Calculated properties

| Crystal | Space group | Theory | E_form [eV per atom] | observed |
|---|---|---|---|---|
| SrO₂ | I4/mmm | hybrid DFT (HSE06) | -1.90 | formation enthalpy = -153.6 kcal/mol (298 K) |